Calculated properties

Crystal & Space group & Theory & Magnetic moment [μB per formula unit] \\
\hline
triclinic CsH$_2$O$_9$P$_3$ & #1 & r²SCAN & 0.00 \\
cubic KO$_3$Te & #225 & r²SCAN & 0.00 \\